Zn5Ca2Ge3 (space group Ibam, #72) was studied in r²SCAN, where its mean Bader basin volume V_Bader of Ca equals 14.2 Å3, its mean Bader basin volume V_Bader of Zn equals 17.0 Å3 and its mean Bader basin volume V_Bader of Ge equals 24.3 Å3.